DFT-HSE06 predicts that Ga20CuAg3S32 (space group I-42m, no. 121) has a magnetic moment of 0.00 μB/formula unit.
WC predicts that SnNiRh2 (space group Fm-3m, no. 225) has a magnetic moment of 0.95 μB/formula unit.
DFT-r2SCAN predicts that RaSiO3 (space group C2/c, no. 15) has a magnetic moment of 0.00 μB/formula unit.
DFT-PBE gives PtFe2 (space group P-3m1) (remark: another spin order may be lower) a magnetic moment of 5.80 μB/formula unit.
r²SCAN+U predicts that V2MgO4 (space group I4_1/a, no. 88) has a magnetic moment of 0.00 μB/formula unit.
MS1 gives PtCo2Nb3Si3 (space group P3m1, no. 156) (remark: another spin order may be lower) a magnetic moment of 1.00 μB/formula unit.
r²SCAN+rVV10 predicts that CaNaBS3 (space group P-6, no. 174) has a magnetic moment of 0.00 μB/formula unit.
HSEsol predicts that CuScSe2 (space group P3m1) has a magnetic moment of 0.00 μB/formula unit.
DFT-r2SCAN predicts that SnNiY2Se6 (space group P2_1/c, no. 14) has a magnetic moment of 0.00 μB/formula unit.
r²SCAN+U predicts that CrSb3P6O24 (space group R3, no. 146) (remark: the magnetic order is undecided) has a magnetic moment of 3.00 μB/formula unit.
DFT-r2SCAN predicts that GdTl3I6 (space group C2, no. 5) (remark: the magnetic order is undecided) has a magnetic moment of 7.0 μB/formula unit.
DFT-r2SCAN predicts that AlRbSi (space group P4/nmm, no. 129) has a magnetic moment of 0.00 μB/formula unit.
DFT-r2SCAN predicts that UBaO3 (space group Pnma, no. 62) (remark: the magnetic order is undecided) has a magnetic moment of 2.0 μB/formula unit.
r²SCAN+rVV10 predicts that CsIn2Br3 (space group Cmcm) has a magnetic moment of 0.00 μB/formula unit.
DFT-HSE06 gives MgC2 (space group P4_2/mnm, no. 136) a magnetic moment of 0.00 μB/formula unit.
DFT-r2SCAN predicts that BaPd2P2 (space group I4/mmm) has a magnetic moment of 0.00 μB/formula unit.